{"compound": "Al2Au3Mg", "space_group": "P4/mmm", "method": "r2SCAN", "remark": "metallic, and in good metals electrons carry most of the heat", "B/G": 4.71, "longitudinal wave velocity [km/s]": 3.67, "transverse wave speed cT [km/s]": 1.49, "average speed of sound [km/s]": 1.69, "characteristic Debye temperature Θ [K]": 197, "minimal lattice thermal conductivity (k_min) [W m-1 K-1]": 0.57}
{"compound": "C6H14Cl4N4", "space_group": "Pnnm", "method": "r2SCAN+rVV10", "B/G": 2.74, "longitudinal wave velocity [km/s]": 4.77, "transverse wave speed cT [km/s]": 2.36, "average speed of sound [km/s]": 2.65, "characteristic Debye temperature Θ [K]": 367, "minimal lattice thermal conductivity (k_min) [W m-1 K-1]": 1.1}